First-principles data

| formula | symmetry | method | result |
|---|---|---|---|
| cubic LaY₁₅Au₁₆ | Fm3̄m, #225 | r²SCAN | cell volume V (128 atoms) 2982 Å³ |
| monoclinic ScGa₂Y₃N₆ | C2/m, #12 | SevenNet-0 (machine-learned potential) | unit cell volume (Z = 2) 304.8 Å³ |
| orthorhombic Pd₃Cu₁₃ | Amm2, #38 | r²SCAN | volume of the unit cell (Z = 2) 389.4 Å³ |
| tetragonal Na₂TlTaTe₄ | I4̄2m, #121 | r2SCAN+rVV10 | unit-cell volume (Z = 2) 525.1 Å³ |
| cubic uranium dodecaboride (UB₁₂) | Fm3̄m, #225 | PBEsol+SOC | unit cell volume (Z = 4) 407.1 Å³ |
| orthorhombic Hf₂Ti₁₉Al₃₉ | Pmmm, #47 | r²SCAN | unit cell volume 956.4 Å³; number of formula units Z 1 |
| monoclinic RbYCuCl₅ | C2/c, #15 | r2SCAN+rVV10 | conventional cell volume (Z = 4) 904.3 Å³; volume per atom 28.26 Å³ |
| trigonal InGaN₂ | P3m1, #156 | PBE | volume of the unit cell 56.03 Å³; number of formula units Z 1; volume per atom 14.01 Å³ |
| Al2O2BrCl | Pm | r2SCAN+rVV10 | volume of the conventional unit cell (6 atoms) 99.84 Å³ |
| rhombohedral Y₅AlSb₆ | R3, #146 | r²SCAN | cell volume (hexagonal axes) 1285 Å³; number of atoms in the cell 36 |
| tetragonal NaLaTe₄ | P4/nbm, #125 | r2SCAN+rVV10 | unit-cell volume (12 atoms) 387.4 Å³; volume per atom 32.28 Å³ |
| hexagonal Mn₃FeN₃ | P6₃/mmc, #194 | r²SCAN | volume of the unit cell (14 atoms) 162.7 Å³; volume per atom 11.62 Å³ |
| PtAlO2 | R-3m | BEEF-vdW | cell volume V (hexagonal axes) 129.9 Å³; number of formula units Z 3 |
| triclinic Rb₂MnGeI₆ | P1, #1 | r2SCAN+U+rVV10 | unit cell volume (10 atoms) 423.3 Å³ |
| triclinic Fe₂SiGe₇As₃P₅ | P1, #1 | PBEsol | cell volume (18 atoms) 317.8 Å³ |
| monoclinic PbHgSe₂ | Cm, #8 | r2SCAN+rVV10 | cell volume 233.2 Å³; number of formula units Z 2 |
| tetragonal Mg₂FeVO₆ | P4/mmm, #123 | PBEsol | unit cell volume (10 atoms) 100.3 Å³ |
| orthorhombic SrCaTi₂O₆ | Imm2, #44 | r²SCAN | unit cell volume 232.7 Å³; number of formula units Z 2 |
| monoclinic KInSe₂ | C2/c, #15 | HSE06 | unit cell volume 2087 Å³; number of atoms in the cell 64 |
| rhombohedral KIn₂Se₂ | R3̄m, #166 | r2SCAN+rVV10 | cell volume V (hexagonal axes, Z = 3) 482.1 Å³ |
| orthorhombic Cr₃Cu | Cmmm, #65 | r2SCAN+rVV10 | unit cell volume (Z = 2) 90.32 Å³ |
| LaY2Cu | P4mm | HSE12s | unit cell volume 118.5 Å³; number of atoms in the cell 4 |
| orthorhombic FeGeSi | Cmmm, #65 | PBEsol | unit cell volume (24 atoms) 311.4 Å³ |
| cubic Sr₂LaIn | Fm3̄m, #225 | PBE | volume of the unit cell (16 atoms) 611.9 Å³; volume per atom 38.25 Å³ |